Computed values

Ge2PbSe4Sn in Pm by r2SCAN+rVV10 → unit cell volume 208.2 Å³, number of atoms in the cell 8
NbPt2SSe5 in Cm by r2SCAN+D3(BJ) → unit cell volume (Z = 2) 387.6 Å³